S4Tm2Yb in Pnma, No. 62
functional: r2SCAN
bulk over shear modulus: 1.85
longitudinal sound speed: 4.33 km/s
transverse sound speed: 2.43 km/s
mean sound speed: 2.70 km/s
Debye temperature: 285 K
minimum lattice thermal conductivity: 0.64 W/(m K)

antifluorite magnesium methanide
functional: r2SCAN
mean phonon frequency (Mg): 293 cm-1
mean phonon frequency (C): 447 cm-1

Ni5P2Y in Immm, No. 71
functional: r2SCAN
width of hyperbolic range: 0.00 eV
mean interband ε2 from 800 to 2500 nm: 35

rhombohedral Al2O3(0001) covered by rhombohedral TlErS2(0001)
functional: r2SCAN+rVV10
work of separation: 0.293 J/m²
shortest distance across: 2.76 Å
interface dipole: -0.565 eV

PbZrO3 in Pbam, electrons
functional: HSE06 with spin–orbit coupling
Seebeck coefficient at 600 K (doping 1e+18 per cm³): -485 μV/K
Seebeck coefficient at 600 K (doping 1e+19 per cm³): -291 μV/K
Seebeck coefficient at 600 K (doping 1e+20 per cm³): -134 μV/K
Seebeck coefficient at 600 K (doping 1e+21 per cm³): -42 μV/K

Sr2TiO(PO4)2 in Cc, interstitial Sr
functional: r2SCAN with HSE06 band edges
remark: further charges may be stable
zero phonon line (hole capture at charge +1): 3.16 eV
relaxation energy (hole capture at charge +1): 0.97 eV
mean phonon energy (hole capture at charge +1): 89 meV
lower bound on the Huang Rhys factor (hole capture at charge +1): 10.9
classical barrier to nonradiative capture (hole capture at charge +1): 1.22 eV
emission peak if radiative (hole capture at charge +1): 2.18 eV

AuLa12Ni6 in Im-3, No. 204
functional: r2SCAN
remark: metallic, and in good metals electrons carry most of the heat
bulk over shear modulus: 3.42
longitudinal sound speed: 2.86 km/s
transverse sound speed: 1.31 km/s
mean sound speed: 1.48 km/s
Debye temperature: 146 K
minimum lattice thermal conductivity: 0.34 W/(m K)

Os(0001) on LiGaO2(010) (β-NaFeO2 structure)
functional: r2SCAN+rVV10
remark: this method failed a lab check: a work of adhesion's change between two substrates
work of separation: 1.57 J/m²
work of adhesion (at most twice the metal's surface energy): 1.57 J/m²
contact angle: 125 degrees

Cd3O2S in Cc, No. 9, calculated at 300 K
functional: r2SCAN
frequency below which heat is carried in 100 nm grains (50%): 51 cm-1
frequency below which heat is carried in 100 nm grains (90%): 123 cm-1

ordered Cs1.5Na0.5ZnF4 in P-3m1, No. 164
functional: r2SCAN
mean electron mass: 0.54 electron masses

CaSr2Zn in I4/mmm, No. 139
functional: r2SCAN
electrons per atom (filled shells, Zn 3d): 10
band centre from the Fermi level (filled shells, Zn 3d): -7.13 eV

Ba2MgAsP in Cmc21
functional: r2SCAN
energy of formation: -1.2 eV per atom

Ba2TeF2 in I4/mmm, (101) surface, ending in Ba over F, from the bulk band edges
functional: HSE06
surface ionization energy: 2.8 eV

Cs3LiIrO4 in C2/c
functional: r2SCAN
largest spin moment within a sphere: 1.18 μB
mean spin splitting in the top 1 eV of filled states: 0.011 eV
mean spin splitting in the bottom 1 eV of empty states: 0.017 eV
best other order less best altermagnet: 0.5 meV per magnetic atom

tetragonal AgInS2(101) covered by tetragonal CdSiAs2(101), fit 2
functional: r2SCAN+rVV10
work of separation: 0.62 J/m²
shortest distance across: 2.52 Å
interface dipole: -0.76 eV

LaLiSTe in P3m1, No. 156
functional: mBEEF
mean electron mass: 1.59 electron masses

CuRb2S4V in Fddd, No. 70
functional: r2SCAN+rVV10
quadrupole coupling size (Cu): 8.31 MHz
highest NQR line (Cu): 4.30 MHz
field gradient Vzz (V): 1.09 ×10²¹ V/m²
field gradient's asymmetry (V): 0.88
quadrupole coupling size (V): 1.37 MHz
highest NQR line (V): 0.270 MHz

AgS4SnTi in Imma, No. 74, [001] axis strained uniaxially by +2%
functional: HSE06
computed band gap: 0.0 eV

Ta3BC2 in I4/mmm
functional: r2SCAN
energy of formation: -0.7 eV per atom

BaMg2O3 in Immm, at 4 GPa
functional: PBEsol
remark: without LO-TO splitting
top optical phonon: 550 cm⁻¹

Ga5Y3 in Cmcm, No. 63
functional: r2SCAN
width of hyperbolic range: 0.00 eV
mean interband ε2 from 800 to 2500 nm: 38

ScPtAl5 in P4/mmm
functional: r2SCAN
interband ε2 (3 eV): 13
interband ε2 (5 eV): 8.4

Au2ClCs6F3 in C2/m, No. 12
functional: r2SCAN+rVV10
field gradient Vzz (Cl): 0.68 ×10²¹ V/m²
field gradient's asymmetry (Cl): 0.07
quadrupole coupling size (Cl): 1.35 MHz
highest NQR line (Cl): 0.675 MHz

ordered AlSiTe0.5S0.5 in P2/m, No. 10
functional: rVV10
energy of formation: -0.5 eV per atom